Q: What does DFT-r2SCAN give for Pb3Zn2STe4 (R3m)?
A: The unit-cell volume (hexagonal axes) is 934.8 Å³ and the number of atoms in the cell is 30.

Task: estimate the r²SCAN+D4+SOC result for Ca3NSb (P63/mmc).
Answer: unit cell volume 238.4 Å³ and number of atoms in the cell 10

Q: What does SevenNet-0+D3(BJ) (machine-learned potential) give for Mg2GeO4 (Fd-3m)?
A: The unit cell volume is 569.1 Å³ and the number of formula units Z is 8.

Q: What does DFT-r2SCAN give for δ-Pd2Al3?
A: The volume of the unit cell is 79.50 Å³ and the number of atoms in the cell is 5.

Task: estimate the PET-OMat-S (machine-learned potential) result for Pt6ZnAl (P4/mmm).
Answer: unit-cell volume 120.6 Å³ and number of atoms in the cell 8

Task: estimate the DFT-r2SCAN result for Sr3In2Si3O12 (Ia-3d).
Answer: volume of the unit cell (Z = 8) 2016 Å³ and volume per atom 12.60 Å³

Q: What does r²SCAN+U give for CrMoO4 (I4_1md)?
A: The unit cell volume (24 atoms) is 254.4 Å³.

Task: estimate the DFT-PBEsol result for WS2 (P2_1/c).
Answer: unit cell volume 200.7 Å³ and number of formula units Z 4